Compound; Symmetry; Method; Result
Be2CdZnSe4; I-42m; PBEsol; "volume of the conventional unit cell (16 atoms) 331.3 Å³; volume per atom 20.70 Å³"
2H-Ge; -; AM05; "volume of the conventional unit cell 92.79 Å³; number of atoms in the cell 4"
N; Pa-3; rev-vdW-DF2; "volume of the conventional unit cell (8 atoms) 166.6 Å³; volume per atom 20.83 Å³"
TeO2; Fdd2; r²SCAN+D4; conventional cell volume (24 atoms) 373.6 Å³
TlAs; Pm-3m; PBEsol; "conventional cell volume 46.29 Å³; number of atoms in the cell 2; volume per atom 23.15 Å³"
MgHgZn2TeSe3; Cm; r2SCAN; "unit-cell volume 426.2 Å³; number of atoms in the cell 16"
NiZn7; Fm-3m; PBEsol; "cell volume V 420.3 Å³; number of formula units Z 4; volume per atom 13.14 Å³"
Zr2CoNi; P2_1/m; r2SCAN; "unit cell volume 130.0 Å³; number of atoms in the cell 8; volume per atom 16.25 Å³"
Fe4Pt3Ni; P4/mmm; PET-OMat-S (machine-learned potential); volume of the unit cell (Z = 1) 102.8 Å³
AgGaSe2; P-4m2; r²SCAN+D3(BJ)-ATM; cell volume (Z = 1) 98.04 Å³
Pd3Al; Pm-3m; MACE-MPA-0 (machine-learned potential); "unit cell volume 60.18 Å³; number of atoms in the cell 4; volume per atom 15.05 Å³"
Cd2Zn3O5; Cmc2_1; r2SCAN; "unit-cell volume 1962 Å³; number of formula units Z 16"
MgGa2; Pbam; r2SCAN; "unit cell volume 443.5 Å³; number of formula units Z 8; volume per atom 18.48 Å³"
HfNH; Pnma; optB86b-vdW; volume of the unit cell (Z = 4) 125.6 Å³
Pt17WO36; P-3m1; optB86b-vdW; "volume of the conventional unit cell 638.8 Å³; number of atoms in the cell 54"
BAlAsSb; Pmm2; LDA; unit-cell volume (Z = 1) 81.61 Å³